DFT results

Formula  Space group  Method  Result
CaSn2Te3  I4/mmm  DFT-r2SCAN  unit cell volume (Z = 2) 391.2 Å³
TiV3Rh12  Im-3m  PET-MAD-S 1.6 (machine-learned potential)  volume of the unit cell (Z = 2) 433.4 Å³